DFT results

La3RuAl3Sn2 (#189) | r2SCAN | ΔE_f: -0.70 eV atom⁻¹
Mg2AsPO7 (#8), conduction electrons | HSE06+SOC | thermoelectric power at 600 K and a carrier density of 1e+18 cm⁻³: -491 μV K⁻¹ | thermoelectric power at 600 K and a carrier density of 1e+19 cm⁻³: -296 μV K⁻¹ | thermoelectric power at 600 K and a carrier density of 1e+20 cm⁻³: -123 μV K⁻¹
platinum(II) sulfide (#84), Pt monovacancy, site multiplicity 2, Wyckoff letter e, coordinates 0 0 0.25 | r2SCAN with HSE06 band edges | acceptor ionization energy (0/1-): 0.06 eV | (0/1-) charge transition level below the CBM: 1.20 eV | (1-/2-) charge transition level above the VBM: 0.23 eV | (1-/2-) charge transition level below the CBM: 1.02 eV
RbTlTeSe4 (#8) | r2SCAN | CBM effective mass: 0.33 mₑ
WxRh1−xO2 (x = 0.5) (#136), statistically disordered mixed crystal | r2SCAN+U | E_mix: -113.8 meV/atom | alloy interaction parameter: -1.365 eV per shared site | total spin moment per atom: 0.20 μ_B/atom | theoretical density: 8.82 g/cc | deviation from Vegard's law, (V − V_Vegard)/V_Vegard: -0.2 %
TlAg2AsCl6 (#146) | r2SCAN+rVV10 | CBM effective mass: 1.40 mₑ
indium sulfide (#36), calculated at 300 K | r2SCAN+rVV10 | 100 × F_cubic/F_harmonic at classical thermal displacements: 18 | four-phonon share of heat-carrying phonon scattering in per cent: 9 | coherences' conductivity κ_C as a percentage of total lattice thermal conductivity: 3
BaSnS3 (Cmcm) | r2SCAN | orientationally averaged effective hole mass (harmonic average): 0.591 mₑ
La2SiO5 (C2/c), at 600 K | r2SCAN | κ_L ∥ a (within one 100 nm grain): 1.2 W m⁻¹ K⁻¹ | κ_L along b in a single 100 nm grain: 0.95 W m⁻¹ K⁻¹ | c-axis lattice thermal conductivity of a single 100 nm grain: 1.1 W m⁻¹ K⁻¹
Ca2AgCuF8 (#2), calculated at 300 K | r2SCAN | a-axis phonon thermal conductivity κ_ph: 2.7 W m⁻¹ K⁻¹ | lattice thermal conductivity along the b axis: 2.9 W m⁻¹ K⁻¹ | lattice part of the thermal conductivity along c: 2.7 W m⁻¹ K⁻¹
Ag2MgSiS4 (#82), Ag-on-Mg antisite, defect formation energy minimized over growth conditions | r2SCAN with HSE06 band edges (remark: further charges may be stable) | defect formation energy ΔH_D,q (q = -1, E_F = E_V): 1.27 eV
BaYAlTe4 (#11) | r2SCAN+rVV10 | average volume of barium atoms by Bader partitioning: 29.2 Å3 | average volume of yttrium atoms by Bader partitioning: 17.5 Å3 | average volume of aluminum atoms by Bader partitioning: 7.3 Å3 | average volume of tellurium atoms by Bader partitioning: 46.4 Å3